Simulation summary

formula & symmetry & theory & result \\
\hline
monoclinic arsenic(III) telluride & - & r2SCAN+rVV10 & unit-cell volume (Z = 4) 587.0 Å³ \\
Pd$_3$Sc$_2$Y & P4/mmm & r2SCAN-L & unit-cell volume (Z = 1) 114.9 Å³ \\
CoPtNi6 & P4/mmm & EAM (force field) & unit-cell volume (8 atoms) 89.37 Å³; volume per atom 11.17 Å³ \\
hcp magnesium metal & P6$_3$/mmc & DFT (PBEsol) & unit-cell volume (2 atoms) 44.83 Å³; volume per atom 22.41 Å³ \\
ordered Sc$_{0.75}$In$_{0.25}$N & Pm$\bar{3}$m & OFR2 & unit-cell volume 93.22 Å³; number of atoms in the cell 8 \\
BiCoS$_5$Y & P1 & r2SCAN+rVV10 & unit-cell volume (Z = 10) 1599 Å³ \\
AlN$_2$Sc & Pmmn & DFT (PBEsol) & unit-cell volume 78.53 Å³; number of formula units Z 2 \\
B2 CdTm & - & PBE0 & unit-cell volume 50.06 Å³; number of formula units Z 1; volume per atom 25.03 Å³ \\
Rb4H4TeS3 & Cm & BLYP+D3 & unit-cell volume 657.3 Å³; number of atoms in the cell 24 \\
AgAl & P4/nmm & EAM (force field) & unit-cell volume (4 atoms) 69.67 Å³; volume per atom 17.42 Å³ \\
YNbO4 & P-4m2 & AM05 & unit-cell volume (6 atoms) 67.80 Å³ \\
Pd$_{12}$V$_2$W & I4/m & DFT (PBEsol) & unit-cell volume (30 atoms) 427.7 Å³; volume per atom 14.26 Å³ \\
FeLa$_2$MnO$_6$ & P4/mmm & DFT (PBE) & unit-cell volume 116.9 Å³; number of formula units Z 1 \\
Co$_4$FeGe$_2$Mn & P4/mmm & DFT (r2SCAN) & unit-cell volume (8 atoms) 92.24 Å³ \\
CdHg$_3$O$_4$ & Pm & r2SCAN+D3(BJ) & unit-cell volume 122.5 Å³; number of formula units Z 1; volume per atom 15.31 Å³ \\
galena (lead sulphide) & - & AM05 & unit-cell volume 211.3 Å³; number of formula units Z 4; volume per atom 26.41 Å³ \\